Simulation summary

[DFT (LDA)] CoZn6Pd in P4/mmm: density of states within about 0.2 eV of the Fermi level = 0.507 states/eV per atom
[DFT (r2SCAN)] UPt2Ge2 in P4/nmm: density of states within about 0.2 eV of the Fermi level = 0.697 states/eV per atom, spin polarisation near the Fermi level = 28.35 %, largest spin moment on one atom = 2.302 μB
[DFT (PBEsol)] Ti2Hf3CN4 in P-6m2: density of states within about 0.2 eV of the Fermi level = 0.749 states/eV per atom, elastic constant C11 = 448.0 GPa, elastic constant C12 = 150.6 GPa, elastic constant C13 = 90.84 GPa, elastic constant C33 = 672.2 GPa, elastic constant C44 = -14.46 GPa
[OFR2] FePdNi4 in C2/m, (110) surface plane, 12.8 Å thick film: density of states within about 0.2 eV of the Fermi level = 1.017 states/eV per atom, spin polarisation near the Fermi level = -67.35 %, largest spin moment on one atom = 3.005 μB
[vdW-DF-cx] ZrHf2W in P4/mmm, on the lattice of ZrTi2W: density of states within about 0.2 eV of the Fermi level = 1.309 states/eV per atom, mean Fermi velocity = 4.362 10⁵ m/s
[DFT (PBEsol)] CaScS2 in P4/mmm, using the CaYS2 cell parameters: density of states within about 0.2 eV of the Fermi level = 0.394 states/eV per atom, mean Fermi velocity = 5.711 10⁵ m/s, Drude plasma energy (mean over directions) = 4.206 eV, Drude plasma energy (in the basal plane) = 4.251 eV, Drude plasma energy (along c) = 4.115 eV, resistivity times mean free path, ρλ (mean over directions) = 17.01 10⁻¹⁶ Ω m²
[vdW-DF-C09] MnFe2Pd3 in P4/mmm (remark: not the ground state): density of states within about 0.2 eV of the Fermi level = 0.703 states/eV per atom, spin polarisation near the Fermi level = -59.84 %, largest spin moment on one atom = 3.642 μB
[HISS] φ-AgIn2 in I4/mcm: density of states within about 0.2 eV of the Fermi level = 0.308 states/eV per atom
[DFT (PBEsol)] CaPdNiP2 in I-4m2: density of states within about 0.2 eV of the Fermi level = 0.416 states/eV per atom, shear modulus (Hill average) = 60.65 GPa, Young's modulus (Hill average) = 157.3 GPa, elastic constant C11 = 208.6 GPa, elastic constant C12 = 63.45 GPa, elastic constant C13 = 98.60 GPa
[DFT (LDA)] NbIr2 in Fd-3m: density of states within about 0.2 eV of the Fermi level = 1.242 states/eV per atom
[BEEF-vdW] Mn2FeAs in F-43m (remark: doubtful): density of states within about 0.2 eV of the Fermi level = 0.746 states/eV per atom, mean Fermi velocity = 1.693 10⁵ m/s, spin polarisation near the Fermi level = 97.72 %, largest spin moment on one atom = 2.659 μB
[r2SCAN+SOC] Cu3Au-type CrPt3, biaxially strained by +1.5% in the (001) plane: density of states within about 0.2 eV of the Fermi level = 1.223 states/eV per atom, largest spin moment on one atom = 3.252 μB, largest orbital moment on one atom, in size = 0.149 μB; vs experiment: unstrained CrPt3 (Pm-3m): ordered moment 2.22 μB (for Cr, 300 K, ordered alloy)
[DFT (r2SCAN)] HfMoN2 in Pnma, (100) surface, 13.6 Å film: density of states within about 0.2 eV of the Fermi level = 0.305 states/eV per atom
[DFT (r2SCAN)] In2Ga2N3As in Pmm2, +3.6% biaxial (010) strain at constant perpendicular cell length: density of states within about 0.2 eV of the Fermi level = 0.100 states/eV per atom, energy relative to the unstrained cell = 33.99 meV/atom, mean in-plane stress, positive in tension = 8.801 GPa
[DFT (PBEsol)] Ga2AlAsSb2 in P3m1, uniaxially strained by +2.25% along [0001], zero transverse strain: density of states within about 0.2 eV of the Fermi level = 0.036 states/eV per atom, energy relative to the unstrained cell = 4.700 meV/atom, uniaxial stress, positive in tension = 2.457 GPa
[HSE12s] TiPdGe in P-62m: density of states within about 0.2 eV of the Fermi level = 0.212 states/eV per atom
[PBEsol+U] CuNb2S5O in P1: density of states within about 0.2 eV of the Fermi level = 0.295 states/eV per atom
[DFT (LDA)] PtPd3Ni4 in I4/mmm: density of states within about 0.2 eV of the Fermi level = 1.631 states/eV per atom, spin polarisation near the Fermi level = -63.70 %, largest spin moment on one atom = 0.750 μB
[vdW-DF-cx] Ti3WNi2 in P4/mmm, using the Ti3WIr2 cell parameters: density of states within about 0.2 eV of the Fermi level = 1.201 states/eV per atom
[DFT (r2SCAN)] Ba6CdBiSb in P-6: density of states within about 0.2 eV of the Fermi level = 0.517 states/eV per atom
[WC] B2 MnZn, using the MnAl cell parameters: density of states within about 0.2 eV of the Fermi level = 0.591 states/eV per atom, mean Fermi velocity = 3.152 10⁵ m/s, spin polarisation near the Fermi level = -1.53 %, largest spin moment on one atom = 2.960 μB; vs experiment: unstrained Mn0.50Zn0.50 (alloy, β1, CsCl type, Pm-3m): ordered moment 3.4 μB (for Mn, canted, total Mn moment, neutron diffraction)
[r2SCAN+SOC] TiNb3Ga4 in Pmm2, biaxially strained by +1% in the (001) plane: density of states within about 0.2 eV of the Fermi level = 0.402 states/eV per atom
[DFT (r2SCAN)] In5N2As2Sb in Cm: density of states within about 0.2 eV of the Fermi level = 0.093 states/eV per atom
[DFT (r2SCAN)] LuAu3, (100)-oriented slab, approximately 7 Å thick, with Cu on the outermost Au sites: density of states within about 0.2 eV of the Fermi level = 0.404 states/eV per atom